Simulation summary

| Formula | Symmetry | Case | Method | Remark | Result |
|---|---|---|---|---|---|
| C5H4N2O3S2 | P-1 | at 1 GPa | HISS | - | electron effective mass 2.24 m_e |
| CaFe2O4-type BaHo2O4 | - | - | r²SCAN | - | mean on site force constant (Ba) 124 N/m; mean on site force constant (Ho) 233 N/m; mean on site force constant (O) 139 N/m |
| monoclinic Sc2Te2Se | Cc, No. 9 | shear strain of +3% between the [010] and [001] directions | GGA-PBEsol | - | lowest optical phonon at the zone centre (negative if imaginary) 54.19 cm⁻¹ |
| hexagonal ZnO | P6_3mc, No. 186 | p-type carriers | r2SCAN + spin-orbit coupling | The undoped crystal's own electrons and holes change the coefficient by 10 μV/K or more up to 10¹⁸ per cm³ at 900 K, and the second set's often at heavier doping and lower temperature too. Those values hang on the gap, and on giving electrons and holes the same relaxation time. r2SCAN usually makes a gap too narrow. HSE06 gives these bands a gap of 2.45 eV | Seebeck coefficient at 300 K (doping 1e+18 per cm³) 639 μV/K; Seebeck coefficient at 300 K (doping 1e+19 per cm³) 443 μV/K; Seebeck coefficient at 300 K (doping 1e+20 per cm³) 256 μV/K; Seebeck coefficient at 300 K (doping 1e+21 per cm³) 102 μV/K |
| monoclinic FeVSe4 | P2_1/m, No. 11 | - | HSE | - | calculated band gap 0.00 eV |
| tetragonal MgGa2SnAs4 | I-42m, No. 121 | - | HSE06 + spin-orbit coupling | - | undoped Seebeck coefficient with scattering by density of states (600 K) -921 μV/K; undoped Seebeck coefficient with scattering by density of states (900 K) -606 μV/K |
| tetragonal ordered Al2CSe0.5S0.5 | I-4, No. 82 | point defect Ho_{Al} | r2SCAN with HSE06 band edges | - | zero phonon line (electron capture at charge +1) 1.45 eV; relaxation energy (electron capture at charge +1) 0.48 eV; mean phonon energy (electron capture at charge +1) 41 meV; lower bound on the Huang Rhys factor (electron capture at charge +1) 11.6; classical barrier to nonradiative capture (electron capture at charge +1) 0.50 eV; emission peak if radiative (electron capture at charge +1) 0.97 eV |
| monoclinic SiBiP | Cc, No. 9 | - | r2SCAN+rVV10 | - | field gradient Vzz (P) -4.22 ×10²¹ V/m²; field gradient's asymmetry (P) 0.09 |
| Ca2Zn(PO4)2 | C2/m | - | r²SCAN | - | density 3.31 g/cm³; energy above competing phases 49 meV/atom; cohesive energy 5.47 eV/atom |
| orthorhombic AlNbO4 | Pbcn, No. 60 | p-type carriers | HSE06 + spin-orbit coupling | - | highest power factor over relaxation time (300 K) 13 ×10¹⁰ W/(m K² s); highest power factor over relaxation time (600 K) 29 ×10¹⁰ W/(m K² s); highest power factor over relaxation time (900 K) 39 ×10¹⁰ W/(m K² s) |
| monoclinic NbVO4 | C2/m, No. 12 | T = 300 K | r2SCAN+U | - | cubic forces at classical thermal displacements percent of harmonic 15; four phonon percent of heat carrying phonons scattering 5; tunnelling percent of conductivity 3 |
| trigonal La2O3(0001) with a BeTe(111)B overlayer, fit 2 | - | - | r2SCAN+rVV10 | - | work of separation 1.33 J/m²; shortest distance across 1.48 Å; interface dipole 0.953 eV |
| tetragonal BaNb5O8 | P4/m, No. 83 | (001) biaxial strain, ε = +0.75% | HSE | - | volume 12.9 Å³/atom |
| orthorhombic C5H10ClNO | P2_12_12_1, No. 19 | - | r2SCAN+rVV10 shifted to the HSE06 gap | - | refractive index at 589 nm (along a) 1.59; refractive index at 589 nm (along b) 1.73; refractive index at 589 nm (along c) 1.57 |
| tetragonal ScRhAu2 | P4/mmm, No. 123 | - | r²SCAN | - | elastic constant (C11) 239 GPa; elastic constant (C12) 122 GPa; elastic constant (C13) 133 GPa; elastic constant (C33) 234 GPa; elastic constant (C44) 94.4 GPa; elastic constant (C66) 36.4 GPa |
| monoclinic Sr4BiSe2I | P2/m, No. 10 | - | r2SCAN+rVV10 | - | electron mass (along b) 0.24 m_e; electron mass (at 2° from [101]) 0.30 m_e; electron mass (along [10−1]) 1.3 m_e |
| orthorhombic LuMn2 | Cmcm, No. 63 | - | r2SCAN + spin-orbit coupling | - | orbital moments (spins along b, Lu) -0.005 μB |
| monoclinic PtAg2 | P2/m, No. 10 | (100) face, film thickness 13.9 Å | MS-B86bl | - | density of states within about 0.2 eV of the Fermi level 0.430 states/eV per atom |
| monoclinic La2NiAu | P2_1/m, No. 11 | - | r²SCAN | - | states at the Fermi level 0.79 per eV per atom |
| ordered Hf0.5Zr0.5O2 | P2_1, No. 4 | T = 300 K | r²SCAN | - | median free path (heat carriers) 47 nm; median speed (heat carriers) 3.2 km/s; median lifetime (heat carriers) 12 ps |
| Ba3In2O6(001) with a VN(100) overlayer | - | - | r2SCAN+rVV10 | this method failed a lab check: work of separation | work of separation 1.22 J/m² |
| hexagonal YIrAs | P-62m, No. 189 | - | r²SCAN | - | states at the Fermi level 0.38 per eV per atom |
| tetragonal Cs4HgGa12Sb6P4 | I-42m, No. 121 | temperature: 300, mass of: Cs, mass: 69.0 | Boltzmann equation in r2SCAN, with Cs's mass set to 69 | - | share of the lattice thermal conductivity that is tunnelling between modes at 300 K by the Boltzmann equation in r2SCAN, with one element's mass changed 7.02 %; share of the heat-carrying phonons' scattering that is by four-phonon collisions at 300 K by the Boltzmann equation in r2SCAN, with one element's mass changed 8.3 %; free path beyond which half of the heat is carried at 300 K by the Boltzmann equation in r2SCAN, with one element's mass changed 91.6 nm; lattice thermal conductivity along a at 300 K by the Boltzmann equation in r2SCAN, with one element's mass changed 2.30 W/(m K); lattice thermal conductivity along b at 300 K by the Boltzmann equation in r2SCAN, with one element's mass changed 2.30 W/(m K); lattice thermal conductivity along c at 300 K by the Boltzmann equation in r2SCAN, with one element's mass changed 2.13 W/(m K) |
| hexagonal Sr2Zn3In6 | P-62m, No. 189 | - | r²SCAN | - | shear modulus 26.4 GPa; Young's modulus 66.9 GPa; Poisson ratio 0.27; density 6.32 g/cm³; hydrostatic bulk modulus 47.6 GPa; universal anisotropy index 0.60 |